{"formula": "In3GaP3Sb", "sg": "Pmm2", "xc": "hybrid DFT (HSE06)", "volume of the conventional unit cell [Å³]": 210.0, "number of atoms in the cell": 8, "volume per atom [Å³]": 26.25}
{"formula": "Li2CdSi", "sg": "F-43m", "xc": "PET-OMAD-S (machine-learned potential)", "unit-cell volume (Z = 4) [Å³]": 250.0}
{"formula": "NaBiF4", "sg": "R-3m", "xc": "DFT (PBE)", "volume of the unit cell (hexagonal axes) [Å³]": 282.4, "number of atoms in the cell": 18, "volume per atom [Å³]": 15.69}
{"formula": "BaNbCN", "sg": "P4/nmm", "xc": "DFT (r2SCAN)", "cell volume V [Å³]": 140.2, "number of atoms in the cell": 8, "volume per atom [Å³]": 17.53}
{"formula": "SiSe2", "sg": "Ibam", "xc": "PET-MAD-S 1.6+D3(BJ) (machine-learned potential)", "conventional cell volume (12 atoms) [Å³]": 337.1}
{"formula": "MgY2O4", "sg": "I4/mmm", "xc": "DFT (r2SCAN)", "cell volume V (14 atoms) [Å³]": 166.6}
{"formula": "V2CO", "sg": "R3m", "xc": "DFT (r2SCAN)", "volume of the conventional unit cell (hexagonal axes, 12 atoms) [Å³]": 108.7, "volume per atom [Å³]": 9.055}
{"formula": "LaMg4Al2", "sg": "P42/mnm", "xc": "DFT (r2SCAN)", "volume of the conventional unit cell (Z = 2) [Å³]": 332.1}